DFT results

W7Mo (R-3m)
functional: DFT (r2SCAN)
G: 155 GPa
elastic modulus (E): 400 GPa

GeKS₄Tb (P2₁)
functional: r²SCAN+rVV10
G: 17.6 GPa
elastic modulus (E): 44.1 GPa
Poisson's ratio ν: 0.25
density: 3.80 g/cc
bulk modulus of elasticity: 28.2 GPa
universal anisotropy index (5G_V/G<sub>R</sub> + K<sub>V</sub>/K<sub>R</sub> − 6): 1.1

AlAsSe<sub>4</sub> (C2/c)
functional: r²SCAN+rVV10
G: 6.5 GPa
elastic modulus (E): 16.9 GPa
Poisson's ratio ν: 0.30
density: 3.99 g/cc
bulk modulus of elasticity: 11.7 GPa
universal anisotropy index (5G_V/G<sub>R</sub> + K<sub>V</sub>/K<sub>R</sub> − 6): 8.0

Al<sub>3</sub>Os<sub>2</sub> (I4/mmm)
functional: DFT (r2SCAN)
G: 131 GPa
elastic modulus (E): 328 GPa

orthorhombic langbeinite-type Ca<sub>2</sub>K<sub>2</sub>O<sub>12</sub>S<sub>3</sub>
functional: DFT (r2SCAN)
G: 20 GPa
elastic modulus (E): 49 GPa

TlErS2 (R-3m)
functional: r²SCAN+rVV10
G: 31.6 GPa
elastic modulus (E): 79.5 GPa
Poisson's ratio ν: 0.26
density: 7.19 g/cc
bulk modulus of elasticity: 54.7 GPa
universal anisotropy index (5G_V/G<sub>R</sub> + K<sub>V</sub>/K<sub>R</sub> − 6): 0.62
measured: density = 6.9 g/cm³ (alpha-NaFeO2 type)

BiInSn<sub>2</sub> (P4/mmm)
functional: r²SCAN+rVV10
G: 10.4 GPa
elastic modulus (E): 29.3 GPa
Poisson's ratio ν: 0.40
density: 8.41 g/cc
bulk modulus of elasticity: 49.2 GPa
universal anisotropy index (5G_V/G<sub>R</sub> + K<sub>V</sub>/K<sub>R</sub> − 6): 1.6

Li<sub>2</sub>Mn<sub>3</sub>O<sub>8</sub>Zn (P2<sub>1</sub>3)
functional: r²SCAN+U
G: 71.1 GPa
elastic modulus (E): 183 GPa
Poisson's ratio ν: 0.29
density: 4.55 g/cc
bulk modulus of elasticity: 142 GPa
universal anisotropy index (5G_V/G<sub>R</sub> + K<sub>V</sub>/K<sub>R</sub> − 6): 0.44
measured: Li2Mn3O8Zn (ordered spinel): density = 4.5 g/cm³ (X-ray density)